Computed values

formula, space group, system, functional, remark, result
Ba1 Co2 O8 P2, "R-3, rhombohedral", absolute temperature 600 K, r²SCAN+U, -, κL along a 2.6 W/(m·K); κ_lat (b axis) 2.6 W/(m·K); lattice thermal conductivity along the c axis 1.2 W/(m·K)
a-As16Te6Se78 (at.%), -, -, r²SCAN with HSE06's shift, a learned potential made the glass, refractive index at 1550 nm 2.914
Hf6 O2 Ti1 Zr1, "P4/mmm, tetragonal", -, DFT (PBEsol), -, bulk modulus B 147 GPa
Al2 O9 P2 Rb2, "P-1, triclinic", -, DFT (r2SCAN), -, ratio of bulk to shear moduli (K/G) 1.48; longitudinal elastic wave velocity (vl) 4.28 km/s; shear-wave speed cs 2.55 km/s; average sound velocity 2.83 km/s; Debye characteristic temperature 338 K; minimum lattice contribution to the thermal conductivity 0.84 W/(m·K)
C4 Nb1 Ti3, "Cmmm, orthorhombic", -, DFT (r2SCAN), -, CIELAB lightness 73; CIE a* 0.00; color parameter b* -2; C*ab 2
BaCaSeS, P1, -, DFT (PBEsol), -, bulk modulus B 48 GPa
a-B49H30N21 (2.651 g/cm3), -, -, r²SCAN+rVV10, a learned potential made the glass; the glass is under strong stress, harmonic specific heat at 500 K 1.64 J/(g K); harmonic specific heat at 600 K 1.87 J/(g K)
ordered MgI0.5Br1.5, "P-3m1, trigonal", -, r²SCAN+rVV10, -, ΔE_hull 10 meV atom⁻¹; atomization energy per atom 3.17 eV per atom; ρ 3.99 g/cm³; formation energy with SOC -1.570 eV per atom
Co1 Li6 O4, "P42/nmc, tetragonal", absolute temperature 300 K, r²SCAN+U, -, frequency at 50% cumulative lattice thermal conductivity 96 cm⁻¹; frequency at 90% cumulative lattice thermal conductivity 305 cm⁻¹
Ba2NiCuSb2, P-6m2, -, r²SCAN+rVV10, -, number of 5s electrons per antimony atom in filled states 1.7; occupied Sb 5s band center relative to the Fermi level -9.13 eV; number of 5p electrons per antimony atom in filled states 4.5; occupied Sb 5p band center relative to the Fermi level -2.32 eV
N4 W1 Zr3, "Pmm2, orthorhombic", -, r²SCAN+SOC, -, atomic volume 11.4 Å³/atom
Cs2 F6 Li1 N1, "Fm-3m, cubic", at p = 6 GPa, G0W0+BSE, -, lowest direct exciton binding energy 2.219 eV; energy of the first bright exciton 3.709 eV; real part of the complex refractive index at 589 nm with excitonic effects 1.846
Mg4 Nb2 S9, "P63/m, hexagonal", -, LAK, doubtful: it includes the strain energy of another functional's geometry, E_form -1.32 eV per atom
a-(ZnO)0.721(Ga2O3)0.093(GeO2)0.186, -, -, r²SCAN+rVV10, a learned potential made the glass, mean Born charge of Ga 2.92 e; mean Born charge of Ge 3.34 e; mean Born charge of O -1.96 e; mean Born charge of Zn 2.12 e
Fe4 Ir1 Zr5, "P4/mmm, tetragonal", -, DFT (r2SCAN), -, magnetic moment on the iridium atom -0.12 μB
Cu1 Ga3 Y2, "P3m1, trigonal", -, DFT (r2SCAN), -, bulk modulus B 83 GPa
a-Ca10Mg10Si20O60 (at.%), -, chromium atom occupying a magnesium site (Cr_Mg), hybrid DFT (HSE06), this method failed its lab check; a learned potential made the glass; HSE06 spreads holes too much in silica; often metastable; the carrier often lies away from the defect, "standard deviation of the thermodynamic transition level ε(+3/+2) with respect to the VBM, over sites 0.39 eV"
LaSb, -, "(110) film, about 15 Å thick", PBEsol+SOC, doubtful, density of states within about 0.2 eV of the Fermi energy 0.472 states/eV per atom
post-perovskite CaPtO3, -, absolute temperature 300 K, DFT (r2SCAN), -, v_median of heat carriers along the axis of largest κ 2.7 km/s; median relaxation time of heat-carrying phonons along the highest-κ direction 13 ps
I1 La5 Sn3, "P63/mcm, hexagonal", -, DFT (r2SCAN), -, first-neighbor distance r(La–I) 3.26 angstrom; first-neighbor distance r(La–Sn) 3.30 angstrom
Au1 In1 Sb2, "P2/m, monoclinic", -, r²SCAN+rVV10, -, Sb quadrupolar coupling constant CQ (absolute value) 100 MHz; highest NQR transition frequency for Sb 27.0 MHz
D019 YAl3, "P63/mmc, hexagonal", -, DFT (r2SCAN), -, mean imaginary part of the interband dielectric function from 800 to 2500 nm 31
P1 Pb1 Pt5, "P4/mmm, tetragonal", (110) in-plane biaxial strain of +2.4%, DFT (PBEsol), -, density of states within about 0.2 eV of the Fermi energy 0.391 states/eV per atom; elastic strain energy 20.78 meV atom⁻¹; mean in-plane stress (negative in compression) 8.178 GPa
SrAg11Zn, C2/m, -, DFT (r2SCAN), -, width of the hyperbolic region 0.00 eV; mean imaginary part of the interband dielectric function from 800 to 2500 nm 42
ScCuGe, P-62m, -, DFT (r2SCAN), -, CIELAB lightness 75; CIE a* 0.00; color parameter b* 2; C*ab 2
Ir1 La2 Na1 O6, "P21/c, monoclinic", "(010) face, O-terminated, with O and La beneath", DFT (r2SCAN), -, outward relaxation of surface O atoms relative to the slab center -0.19 angstrom
Y3MnFe8, R3m, -, DFT (r2SCAN), -, average QTAIM charge of Y 1.42 e; average QTAIM charge of Mn 0.22 e; average QTAIM charge of Fe -0.56 e
S4 Se2 Sn3, "P-1, triclinic", "ultrathin sheet, 1 monolayer", r²SCAN+D3(BJ), -, calculated direct band gap 1.920 eV
B2 F8 Sr1, "P-3m1, trigonal", free carriers (electrons), HSE06 with spin–orbit coupling, -, "Seebeck coefficient (1e+18 cm⁻³ doping, 300 K) -446 μV K⁻¹; Seebeck coefficient (1e+19 cm⁻³ doping, 300 K) -253 μV K⁻¹; Seebeck coefficient (1e+20 cm⁻³ doping, 300 K) -92 μV K⁻¹; Seebeck coefficient (1e+21 cm⁻³ doping, 300 K) -22 μV K⁻¹"
Ag4 F19 Zn6, "C2, monoclinic", -, DFT (r2SCAN), -, magnetic moment per atom 0.10 μB per atom
Al1 Ga2 Sb3, "I-4m2, tetragonal", "(116) face, Al1 Ga2 Sb3-terminated, with Al1 Ga2 Sb3 beneath, from the bulk band edges", r²SCAN+rVV10, -, surface electron affinity 3.96 eV
orthorhombic Cu2SnTe3 (010) on an orthorhombic AlInN2 (100) [wurtzite (11-20)] substrate, -, -, r²SCAN+rVV10, -, minimum interfacial distance 1.93 angstrom; dipole-induced potential shift at the interface 0.58 eV